- Cl1 H1 Ra1 (P4/nmm): r2SCAN+rVV10 ΔE(VB1–VB2) 0.03 eV
- La3Ir2CuIn3 (P-62m): DFT-r2SCAN E<sub>f</sub> -0.69 eV per atom
- Au3 Bi4 La3 (I-43d), p-type carriers: r2SCAN + SOC (remark: The undoped crystal's own electrons and holes change the coefficient by 10 μV/K or more up to 10¹⁸ per cm³ at 300 K, up to 10²⁰ at 600 K and up to 10²⁰ at 900 K, and the second set's often at heavier doping and lower temperature too. Those values, of which some even have their sign reversed, hang on the gap, and on giving electrons and holes the same relaxation time. r2SCAN usually makes a gap too narrow. HSE06 gives these bands a gap of 0.49 eV) Seebeck coefficient at 600 K and a carrier concentration of 1e+18 cm⁻³ -244 μV/K, Seebeck coefficient at 600 K and a carrier concentration of 1e+19 cm⁻³ 51 μV/K, Seebeck coefficient at 600 K and a carrier concentration of 1e+20 cm⁻³ 299 μV/K, Seebeck coefficient at 600 K and a carrier concentration of 1e+21 cm⁻³ 117 μV/K
- Al1 Au4 Mg1 Zn2 (R-3m): DFT-r2SCAN bandgap calculated with spin–orbit coupling (SOC) 0.00 eV
- α-BaZn<sub>2</sub>As<sub>2</sub>, antisite zinc on the barium sublattice, at the chemical potential limit most favorable to the defect: r2SCAN with HSE06 band edges formation energy ΔE<sub>f</sub> with the Fermi level at the center of the bandgap 0.98 eV
- Te3 Y2 (R-3m), hydrogen in an interstitial position, at the chemical potential limit most favorable to the defect: r2SCAN+rVV10 with HSE06 band edges formation energy (charge +1, Fermi level at VBM) 0.87 eV, formation energy (charge -1, Fermi level at VBM) 2.34 eV
- Ba3MgNb2O9 (P-3m1): DFT-r2SCAN ion-clamped dielectric constant 4.49
- hexagonal ZnS: DFT-r2SCAN clamped-ion permittivity ε<sub>∞</sub> computed with the r2SCAN functional 5.39; vs measured: ZnS (zinc blende, F-43m): electronic permittivity 5.1
- Bi1 F6 Pd1 (Fm-3m): DFT-r2SCAN reflectivity at 450 nm 16 %, reflectivity at 550 nm 10 %, reflectivity at 633 nm 5 %, reflectivity at 650 nm 4 %
- Ag1 Al2 Au2 Ca1 (P-3m1), (11-20)-oriented surface, thickness t = 6.6 Å: DFT-HSE06 electronic density of states near the Fermi level (within about 0.2 eV) 0.368 states/eV per atom
- InGa3Al2N6 (C2), (100) surface, 4.8 Å film: DFT-HSE06 E<sub>vac</sub> − E<sub>VBM</sub> 6.23 eV
- N3 W1 Y1 (P2<sub>1</sub>/m), T/K = 600: DFT-r2SCAN median mean free path of heat-carrying phonons 14 nm, median v<sub>g</sub> of heat-carrying phonons 2.9 km/s, τ<sub>median</sub> of heat-conducting phonons 5.1 ps
- Am1 N1 O2 Ta1 (Ama2): DFT-r2SCAN total magnetic moment per atom 0.00 μB per atom
- trigonal magnesium bromide (0001) on hexagonal ScAl<sub>3</sub>C<sub>3</sub>(0001): r2SCAN+rVV10 with HSE06 band edges valence band step from ScAl<sub>3</sub>C<sub>3</sub> to MgBr<sub>2</sub> -5.61 eV, conduction band step from ScAl<sub>3</sub>C<sub>3</sub> to MgBr<sub>2</sub> -0.877 eV
- Cu2HgSiS4 (Pmn21), S vacancy, site 2a at 0 0.36 0.09: DFT-HSE06 transition level ε(-/0) measured from the VBM 1.39 eV, transition level ε(-/0) measured down from the CBM 0.25 eV
- amorphous Nb0.7Y0.3O2.2 on InGaAs2: dielectric-dependent PBE0 (remark: a learned potential made the glass; this method failed its lab check) calculated forbidden gap width of the dielectric 5.370 eV